With DFT-HSE06, we obtain for a magnesium atom occupying a neodymium lattice site in α-NdB₃O₆ (remark: further charges may be stable; 4f levels left out) a (0/1-) acceptor level above the valence band of 0.86 eV and a (0/1-) acceptor level below the conduction band of 6.53 eV.
With r2SCAN+rVV10, we obtain for hafnium tin sulfide (HfSnS₃) in P2₁/m a mean Bader effective charge Q_B of Hf of 2.22 e, a mean Bader effective charge Q_B of Sn of 1.09 e and a mean Bader effective charge Q_B of S of -1.10 e.
With r2SCAN+rVV10, we obtain for the 151Eu Mössbauer spectrum of cesium europium magnesium selenide (CsEuMgSe₃) in Cmcm a δ(Eu) relative to EuF₃ of -3.5 mm/s.
With DFT-r2SCAN, we obtain for Sc2Mg2Ti in I4/mmm (remark: The state that began with all its spins parallel has lost its moments, and lies 107 meV per spin above this order in r2SCAN, which is far less than parallel spins do in the model. So its spins don't follow the model, and none of these values can be relied on) a T_MF of 865 K, an asymptotic Curie temperature of -871 K, a magnon bandwidth of 395 meV and a maximum spin-wave velocity of 130 km/s.
Calculations on potassium niobium bromide (K₂NbBr₆) in P2₁/c with r2SCAN+rVV10 yield an electron effective mass of 3.90 m0.
Calculations on rubidium lithium lead oxide (Rb₂Li₁₄Pb₃O₁₄) in Immm with DFT-HSE06 yield an optical dielectric constant of 3.32, a refr. index of 1.82, a Δn of 0.063, a normal-incidence reflectivity from ε_∞ of 0.085 and an electronic part of the polarisability (α_el) of 38.7 Å³ per formula unit.
Calculations on Pd₈As₂S in C2/m with DFT-r2SCAN yield a principal EFG component V_zz at the As site of -3.32 ×10²¹ V/m², an asymmetry parameter η of the As EFG tensor of 0.90, a magnitude of C_Q(As) of 24.9 MHz, an As NQR frequency ν_NQR (highest line) of 14.0 MHz, a principal EFG component V_zz at the S site of -2.60 ×10²¹ V/m² and an asymmetry parameter η of the S EFG tensor of 0.51.
With DFT-r2SCAN, we obtain for the (112̄1) facet of RbAu₅ intermetallic in P6/mmm (half a layer of Au termination above RbAu₄) an out-of-plane displacement of outer gold atoms (positive away from the slab centre) of -0.49 Å.
With optB86b-vdW, we obtain for an antimony atom occupying a germanium lattice site in HfGe₂SiO₈ in C2/m (1 in 4) (remark: doubtful: it includes the strain energy of another functional's geometry) a ΔE_sub of 2.46 eV.
With DFT-r2SCAN, we obtain for Ir₃Cu intermetallic in R3̄m an ω_p of 7.7 eV, a r.m.s. band velocity at the Fermi level of 0.68 ×10⁶ m/s, an electronic density of states N(E_F) for both spin directions of 0.67 per eV per atom, an Eliashberg coupling constant λ of 0.31, a transport electron-phonon coupling constant of 0.35 and an energy below which phonons contribute 50% of the transport coupling constant λ_tr of 18 meV.
Calculations on Tl2Ga2SiSe6 in I4/mcm with r2SCAN+rVV10 yield a magnetization M of 0.00 μB/atom.
Calculations on ZrCo4Pd in F-43m with DFT-r2SCAN yield a ρ of 9.14 g/cm^3.
With DFT-PBEsol, we obtain for Y₂Ag₂Se₃S in Cm (at 8 GPa) a min. optical phonon freq. at Γ (imag. as negative) of 59.31 1/cm, an average high-frequency dielectric constant of 10.02 and a n_∞ (orientational average) of 3.165.
With r2SCAN+rVV10, we obtain for Zn2VN3 in Cmc21 a ρ of 5.45 g/cm^3, a decomposition energy (negative if stable) of -113 meV/atom and a cohesive energy of 4.42 eV per atom.
Calculations on TmAl₂ intermetallic in Fd3̄m with DFT-r2SCAN yield a heat of formation of -0.57 eV per atom.
Calculations on Sr₆Si₂O₉Te(111) surface in Fm3̄m with DFT-r2SCAN yield a surface energy per unit area of 1.08 J m⁻².